r2SCAN+rVV10 run on Th3O4S2 (Pnma, No. 62) finished: unit cell volume = 603.0 Å³, number of formula units Z = 4
r2SCAN+rVV10 run on Er(OH)2Br (P21/m, No. 11) finished: unit cell volume (Z = 2) = 146.3 Å³
AM05 run on CsRbHgO2 (I4mm, No. 107) finished: unit cell volume (Z = 2) = 259.2 Å³
GGA-PBEsol run on RuCoSi2 (P4/mmm, No. 123) finished: volume of the unit cell = 45.65 Å³, number of atoms in the cell = 4
r2SCAN meta-GGA run on NaBaMgAg (P4/nmm, No. 129) finished: unit cell volume = 269.8 Å³, number of formula units Z = 2, volume per atom = 33.73 Å³
PET-OMat-S (machine-learned potential) run on KLiSnN2 (P-4m2, No. 115) finished: volume of the unit cell (5 atoms) = 88.09 Å³
r2SCAN+rVV10 run on NpI2Cl5 (P-1) finished: unit-cell volume = 537.9 Å³, number of formula units Z = 2
SevenNet-0 (machine-learned potential) run on PbTi2NbO6 (R32, No. 155) finished: unit cell volume (hexagonal axes) = 353.6 Å³, number of formula units Z = 3, volume per atom = 11.79 Å³
r2SCAN+rVV10 run on NH4HF2 (Pmna) finished: conventional cell volume = 235.5 Å³, number of formula units Z = 4
GGA-PBE run on Tl3BiF6 (Fm-3m, No. 225) finished: cell volume (40 atoms) = 945.7 Å³
GGA-PBEsol run on monoclinic dibarium titanate finished: cell volume = 485.0 Å³, number of atoms in the cell = 28, volume per atom = 17.32 Å³
r2SCAN+D3(BJ)-ATM run on Zr3TiO8 (P-43m, No. 215) finished: volume of the unit cell = 130.2 Å³, number of formula units Z = 1
MACE-MPA-0 (machine-learned potential) run on FeNiB2 (Pmn21) finished: volume of the unit cell (Z = 2) = 63.29 Å³
r2SCAN+rVV10 run on InAlSe2Te (Cm) finished: unit cell volume = 261.0 Å³, number of formula units Z = 2
r2SCAN+D3(BJ)-ATM run on In3Ga2AlSb6 (C222, No. 21) finished: conventional cell volume = 758.7 Å³, number of formula units Z = 2
r2SCAN meta-GGA run on Nb2Ta3 (I4/mmm, No. 139) finished: conventional cell volume = 180.5 Å³, number of atoms in the cell = 10, volume per atom = 18.05 Å³